First-principles data

compound & space group & system & functional & result \\
\hline
Bi2MnF12 & P1 & at 300 K & r2SCAN+U & upper cut-off frequency enclosing 50% of the integrated spectral thermal conductivity κ(ω) 31 cm^-1; upper cut-off frequency enclosing 90% of the integrated spectral thermal conductivity κ(ω) 197 cm^-1 \\
ZrMoAl & Imma & - & DFT-r2SCAN & imaginary part of the interband dielectric function at 0.5 eV 58; imaginary part of the interband dielectric function at 0.75 eV 45; imaginary part of the interband dielectric function at 1 eV 47; imaginary part of the interband dielectric function at 1.25 eV 42; imaginary part of the interband dielectric function at 1.5 eV 34; imaginary part of the interband dielectric function at 2 eV 23 \\
ZnInGaTeSe3 & P1 & calculated at 600 K & r2SCAN+rVV10 & upper cut-off frequency enclosing 50% of the integrated spectral thermal conductivity κ(ω) 33 cm^-1; upper cut-off frequency enclosing 90% of the integrated spectral thermal conductivity κ(ω) 61 cm^-1 \\
Ba3Rh2RuO9 & R3m & - & DFT-r2SCAN & computed band-gap energy 0.09 eV \\
Ba2PdZrSe5 & Cmc2_1 & - & r2SCAN+rVV10 & ΔHf -1.59 eV/atom \\
Mg2Cd3S3Se2 & Imm2 & uniaxial strain ε = -0.5% along [001] & DFT-PBEsol & computed Eg (direct) 1.327 eV \\
ErHg & Pm-3m & - & DFT-r2SCAN & optical absorption per unit volume of a small spherical particle in water between 400 and 700 nm 16 μm²/μm³; optical absorption per unit volume of a small spherical particle in water between 700 and 1350 nm 7.7 μm²/μm³ \\
Cu2ZnIn2S5 & Cm & - & DFT-r2SCAN & highest polar longitudinal optical phonon frequency 351 cm^-1 \\